compound & symmetry & method & conventional cell volume (hexagonal axes, Z = 3) [Å³] \\
\hline
B4PAsSb2 & R3m & r2SCAN0 & 362.5 \\